Simulation summary

Ge1 Si2 Sn2 (P1, No. 1), As-on-Si substitution (AsSi) (site 2 of 4), 1 of 12 replaced | SCAN (remark: doubtful: it includes the strain energy of another functional's geometry) | ΔE_sub 0.35 eV
Cl1 Ga1 Ge1 (Cmcm, No. 63) | r2SCAN + SOC | spin splitting ΔE_VB 0.00 meV | linear-in-k valence-band spin-splitting parameter 0.00 eV Å | conduction-band spin splitting 0.00 meV | conduction-band spin-splitting coefficient α 0.00 eV Å
Al1 As3 Ga3 N1 (Pmm2, No. 25) | PET-OMat-S (machine-learned potential) | lowest Γ-point phonon frequency excluding acoustic modes (imaginary reported as negative) 63.27 cm-1
Pt3 S9 Se1 Sn2 (Cm, No. 8), two-dimensional crystal, 2-layer slab | r2SCAN+D3(BJ) | cleavage energy 0.37 J/m2
N2 Te3 Y4 (Pnna, No. 52) | r²SCAN | r2SCAN gap without SOC 1.86 eV
Rb2MoS4 (dirubidium tetrathiomolybdate) (Pnma, No. 62) | r2SCAN+rVV10 | principal component of the electric field gradient at the molybdenum site 1.23 ×10²¹ V/m² | η_Q(Mo) 0.50 | Mo NQCC (absolute value) 0.653 MHz | highest ν_NQR(Mo) 0.188 MHz
Al1 Cu1 Pd2 (P4/mmm, No. 123) | r²SCAN | stiffness coefficient c11 260 GPa | stiffness coefficient c12 120 GPa | stiffness coefficient c13 152 GPa | stiffness coefficient c33 215 GPa | stiffness coefficient c44 104 GPa | stiffness coefficient c66 89.0 GPa
Ag1 Au3 Pd4 (P2/m, No. 10) | r²SCAN | interband ε_2 at 0.5 eV 69 | interband ε_2 at 0.75 eV 49 | interband ε_2 at 1 eV 36 | interband ε_2 at 1.25 eV 28 | interband ε_2 at 1.5 eV 24 | interband ε_2 at 2 eV 17
Ca2 Mg1 Sr3 (Cmmm, No. 65) | r²SCAN | stiffness coefficient c44 14.3 GPa | stiffness coefficient c55 14.7 GPa | stiffness coefficient c66 5.7 GPa
Ba3 S2 Se1 (Immm, No. 71), holes in the valence band | HSE06 + SOC | thermopower at 600 K for a doping level of 1e+18 cm⁻³ 709 μV K⁻¹ | thermopower at 600 K for a doping level of 1e+19 cm⁻³ 511 μV K⁻¹ | thermopower at 600 K for a doping level of 1e+20 cm⁻³ 318 μV K⁻¹ | thermopower at 600 K for a doping level of 1e+21 cm⁻³ 146 μV K⁻¹
ScFe2Si2 (Pbcm) | r²SCAN | effective mass of electrons 2.60 m_0
Mo1 Nb3 (Pm-3m, No. 221) | r²SCAN | rms Fermi velocity 4.80 10⁵ m/s | plasma frequency ω_p along a 7.14 eV | intraband plasma frequency for b-axis polarisation 7.14 eV | ω_p (E ∥ c) 7.14 eV
Cs2 Li2 O6 Pu1 (R-3m, No. 166) | r²SCAN | mean Cs Bader volume 33.1 Å³ | mean Li Bader volume 3.5 Å³ | mean Pu Bader volume 12.3 Å³ | mean O Bader volume 17.3 Å³
Bi2GeTe4(0001) [R-3m]/TaON(100) [P21/c] heterojunction | r2SCAN+rVV10 with HSE06 band edges | valence band offset (Bi2GeTe4 relative to TaON) 2.39 eV | conduction band offset (Bi2GeTe4 relative to TaON) -0.345 eV
Ba2 Ge1 S4 (Pnma, No. 62) | r2SCAN+rVV10 | average net Bader charge per Ba atom 1.53 e | average net Bader charge per Ge atom 1.43 e | average net Bader charge per S atom -1.12 e
Cu2Al2Te3Se (C2) | r2SCAN+rVV10 | r2SCAN-BTE phonon thermal conductivity at room temperature, maximised over all directions 8.72 W/mK